First-principles data

* I-42d MgSiAs2(001) on F-43m BeTe(100), fit 2: HSE06 hybrid DFT (remark: not checked against measurements) valence band discontinuity ΔEv (positive if higher in MgSiAs₂) -0.45 eV, conduction band discontinuity ΔEc (positive if higher in MgSiAs₂) -1.08 eV
* La2Au3Ga4Sn [P-4m2]: r2SCAN meta-GGA colour parameter L* 79, colour parameter a* 2, CIELAB b* 1, C*ab 2
* LaRu₃B₂ [P6/mmm]: r2SCAN meta-GGA root-mean-square displacement of La along one axis at 0 K 0.041 Å, root-mean-square displacement of Ru along one axis at 0 K 0.034 Å, root-mean-square displacement of B along one axis at 0 K 0.061 Å
* V₆CuTeSe [P6̄]: DFT (PBEsol) volume 14.3 Å³/atom
* GeSe (germanium selenide) [P6₃mc], (0001) facet: r2SCAN meta-GGA surface energy per unit area 0.02 J/m²
* ordered Hf₀.₅Ti₀.₅NiSn [Pm]: r2SCAN meta-GGA formation energy relative to the convex hull 9 meV atom⁻¹, cohesion energy 5.10 eV/atom, theoretical density 8.96 g/cm3, formation energy E_f calculated with spin–orbit coupling (SOC) -0.622 eV/atom
* MgZn7O8 [Cm]: r2SCAN meta-GGA zz component of the Mg electric-field-gradient tensor in its principal axis system 0.28 ×10²¹ V/m², magnesium electric field gradient (EFG) asymmetry parameter 0.02, modulus of the magnesium nuclear quadrupole coupling e²Qq/h 1.33 MHz, highest zero-field quadrupole resonance frequency of the Mg nuclei 0.397 MHz
* ZrAsO₄ [Cm]: r2SCAN meta-GGA avg. Bader vol. (Zr) 10.3 Å³, avg. Bader vol. (As) 13.3 Å³, avg. Bader vol. (O) 15.9 Å³
* Sr3AlP3 [Cmce], interstitial P: r2SCAN+rVV10 with HSE06 band edges (3+/2+) CTL above the VBM 0.36 eV, (3+/2+) CTL below the CBM 1.43 eV, (2+/+) CTL above the VBM 0.46 eV, (2+/+) CTL below the CBM 1.33 eV, (+/0) CTL above the VBM 0.60 eV, (+/0) CTL below the CBM 1.19 eV
* glassy Si₀.₅₆Al₀.₃₇Zr₀.₀₇O₁.₆₅₆N₀.₁₀₆: r2SCAN+rVV10 (remark: a learned potential made the glass) harmonic lattice specific heat CV at 100 K 0.234 J/(g K), harmonic lattice specific heat CV at 150 K 0.384 J/(g K), harmonic lattice specific heat CV at 200 K 0.513 J/(g K), harmonic lattice specific heat CV at 250 K 0.620 J/(g K), harmonic lattice specific heat CV at 300 K 0.709 J/(g K), harmonic lattice specific heat CV at 400 K 0.838 J/(g K)
* P6₂22 TaGe₂(101̄1) on C2/c Nb₂O₅(100): r2SCAN+rVV10 with HSE06 band edges (remark: this method failed a lab check: a barrier's change between two metals on one substrate) electron barrier height 0.305 eV, hole barrier height 3.80 eV
* ordered PbSbO₂Br₀.₅Cl₀.₅ [Amm2], -0.8% uniaxial deformation along [001]: BEEF-vdW energy difference ΔE with respect to the unstrained lattice 0.224 meV atom⁻¹, uniaxial stress (+ tensile, − compressive) -0.300 GPa
* orthorhombic cesium lead bromide, free carriers (electrons): r2SCAN + SOC maximum power factor divided by relaxation time at 300 K 8.5 ×10¹⁰ W/(m K² s), maximum power factor divided by relaxation time at 600 K 16 ×10¹⁰ W/(m K² s), maximum power factor divided by relaxation time at 900 K 21 ×10¹⁰ W/(m K² s)
* CaLaPd₄Ge₂ [P6̄m2]: r2SCAN meta-GGA absorption cross section per unit volume of a small sphere in water from 400 to 700 nm 27 μm²/μm³, absorption cross section per unit volume of a small sphere in water from 700 to 1350 nm 6.5 μm²/μm³
* I4̄2d AgGaSe₂(110)/I4̄2d MgGeAs₂(110): r2SCAN+rVV10 interfacial separation energy per unit area 1.27 J/m², distance between the closest film and substrate atoms 2.40 Å, interface dipole 0.25 eV
* MoVCu2Ge4 [P4mm]: r2SCAN meta-GGA (remark: doubtful) ρph(300 K) in the ab plane 68.74 μΩ cm
* LaMgCoAl₂ [P4/mmm]: r2SCAN meta-GGA DOS(EF) 0.18 per eV per atom
* Mg3ZrPt2 [Pmc21]: r2SCAN meta-GGA minimum Mg–Pt interatomic distance 2.62 Å, minimum Zr–Pt interatomic distance 2.72 Å
* Ag₂AuBr₆ [P2₁/c]: r2SCAN+rVV10 silver electric field gradient (EFG) asymmetry parameter 0.83
* CuHg2BSe4 [I-4], electrons: r2SCAN + SOC (remark: The undoped crystal's own electrons and holes change the coefficient by 10 μV/K or more up to 10¹⁸ per cm³ at 300 K, up to 10¹⁸ at 600 K and up to 10¹⁹ at 900 K, and the second set's often at heavier doping and lower temperature too. Those values hang on the gap, and on giving electrons and holes the same relaxation time. r2SCAN usually makes a gap too narrow) thermoelectric power (TEP) at 900 K with doping of 1e+18 per cubic centimetre -94 μV K⁻¹, thermoelectric power (TEP) at 900 K with doping of 1e+19 per cubic centimetre -118 μV K⁻¹, thermoelectric power (TEP) at 900 K with doping of 1e+20 per cubic centimetre -136 μV K⁻¹
* Zr3Ge2SiN8 [R3m]: SevenNet-0 (machine-learned potential) E_f -0.81 eV/atom
* SiSe₀.₂₂₂S₁.₇₇₈ [Ibam], random substitutional alloy: HSE06 hybrid DFT theoretical Eg^SOC 3.61 eV, theoretical smallest direct band-gap energy Eg,dir 3.97 eV, theoretical bowing parameter b of the energy gap 1.10 eV
* Ta6Zn7 [R-3m], (0001) surface, ending in Ta over Zn: r2SCAN meta-GGA WF 4.16 eV
* BaSr4Ti5O15 [P4/mmm]: r2SCAN shifted to the HSE06 gap zero-frequency electronic refractive index 2.24, high-frequency dielectric constant 5.03, refractive index n (λ = 589 nm) 2.33, double refraction at long wavelengths 0.001, refractive-index anisotropy at 589 nm 0.002, reciprocal dispersive power 18
* cubic K₂LiAlF₆ [Fm3̄m], calculated at 300 K: r2SCAN meta-GGA heat-carrier mean free path (median) 11 nm, median vg (heat carriers) 3.4 km/s, median phonon scattering time for heat-carrying modes 3.2 ps
* Cs₂BaPb₄ [Cmcm]: r2SCAN meta-GGA partial DOS of Ba 5d states at EF per eV and Ba atom 0.39, partial DOS of Pb 6s states at EF per eV and Pb atom 0.020, partial DOS of Pb 6p states at EF per eV and Pb atom 0.26
* Y₂Sc [I4/mmm]: r2SCAN meta-GGA absorptive part of the interband relative permittivity at 3 eV 9.8, absorptive part of the interband relative permittivity at 5 eV 4.3
* Sc4NiZn3 [P4/mmm]: r2SCAN meta-GGA zz component of the Ni electric-field-gradient tensor in its principal axis system -0.31 ×10²¹ V/m², nickel electric field gradient (EFG) asymmetry parameter 0.00, modulus of the nickel nuclear quadrupole coupling e²Qq/h 1.23 MHz, highest zero-field quadrupole resonance frequency of the Ni nuclei 0.617 MHz
* UHfSe₄ [C2/m]: r2SCAN+rVV10 degree of transport spin polarisation 100 %
* glassy 62.2ZnO·26.7GeO₂·11.1In₂O₃: r2SCAN+rVV10 (remark: a learned potential made the glass; this method failed its lab check; its conductivities tend to be low) harmonic (Allen-Feldman) thermal conductivity at 600 K 0.768 W/m-K
* SnH₂F₂ [C2/c], under 2 GPa pressure: r2SCAN+D3(BJ) (remark: doubtful) unit cell dimension a 8.109 Å, lattice constant b 3.962 Å, cell length c 6.859 Å, theoretical density 4.987 g/cm3, ΔV/V -14.67 %
* Sb₂S₃ (antimony sulfide) [C2/m]: r2SCAN + SOC (remark: The undoped crystal's own electrons and holes change the coefficient by 10 μV/K or more up to 10¹⁸ per cm³ at 900 K, and the second set's often at heavier doping and lower temperature too. Those values hang on the gap, and on giving electrons and holes the same relaxation time. r2SCAN usually makes a gap too narrow. HSE06 gives these bands a gap of 1.55 eV) S_undoped(600 K) with DOS scattering -924 μV K⁻¹, S_undoped(900 K) with DOS scattering -622 μV K⁻¹